Simulation summary

According to r2SCAN+rVV10, the 121Sb Mössbauer effect in Y4SbSe3 (I4/mmm, No. 139) has a Sb isomer shift δ (vs. InSb) of 1.77 mm/s, an e²qQ for Sb of -0.65 mm/s, an EFG V_zz (Sb) of 1.47 ×10²¹ V/m² and an asymmetry parameter of the electric field gradient at Sb of 0.00.